HSE06 hybrid DFT gives SrMgLa2O5 (space group Immm) a calculated band gap of 4.26 eV. r2SCAN meta-GGA gives PSc6Te5 (space group C2/m, No. 12) a total magnetic moment per atom of 0.07 μB per atom. r2SCAN meta-GGA predicts that BiOF (space group Pbcm) has a calculated band gap of 3.67 eV. As measured, BiOF (P4/nmm) has a band gap of 3.64 eV. HSE06 hybrid DFT gives aphthitalite (K3NaO8S2) a calculated direct gap E_g^dir of 7.57 eV and a bandgap calculated with spin–orbit coupling (SOC) of 7.45 eV.